DFT results

MoTa (Cmmm, #65) by r2SCAN -> rigidity modulus 78 GPa, modulus of elasticity 211 GPa
La3Cu2Zn2Si4 (Immm) by r2SCAN -> rigidity modulus 62.9 GPa, modulus of elasticity 153 GPa, transverse contraction ratio 0.22, density 5.96 g/cm³, hydrostatic bulk modulus 90.4 GPa, Ranganathan–Ostoja-Starzewski anisotropy index 0.19
Sn4PdRh2 (C2/m, #12) by r2SCAN -> rigidity modulus 42.1 GPa, modulus of elasticity 111 GPa, transverse contraction ratio 0.32, density 9.17 g/cm³, hydrostatic bulk modulus 97.4 GPa, Ranganathan–Ostoja-Starzewski anisotropy index 1.1
Sr3WO6 (C2/m) by r2SCAN -> rigidity modulus 37.9 GPa, modulus of elasticity 102 GPa, transverse contraction ratio 0.35, density 6.06 g/cm³, hydrostatic bulk modulus 113 GPa, Ranganathan–Ostoja-Starzewski anisotropy index 4.8
La3SbTe2 (C2/c, #15) by r²SCAN+rVV10 -> rigidity modulus 30.4 GPa, modulus of elasticity 77.9 GPa, transverse contraction ratio 0.28, density 6.44 g/cm³, hydrostatic bulk modulus 59.4 GPa, Ranganathan–Ostoja-Starzewski anisotropy index 2.9
Cu4Dy4K2S9 (C2/m, #12) by r2SCAN -> rigidity modulus 36.3 GPa, modulus of elasticity 91.0 GPa, transverse contraction ratio 0.25, density 5.26 g/cm³, hydrostatic bulk modulus 61.1 GPa, Ranganathan–Ostoja-Starzewski anisotropy index 0.24
Ca11InSb9 (Iba2) by r²SCAN+rVV10 -> rigidity modulus 26.5 GPa, modulus of elasticity 65.4 GPa, transverse contraction ratio 0.24, density 4.43 g/cm³, hydrostatic bulk modulus 41.0 GPa, Ranganathan–Ostoja-Starzewski anisotropy index 0.11; vs measured: density = 4.38 g/cm³ (orthorhombic, X-ray density)
K6Ni3Sb2P4 (Cmcm) by r2SCAN -> rigidity modulus 12 GPa, modulus of elasticity 31 GPa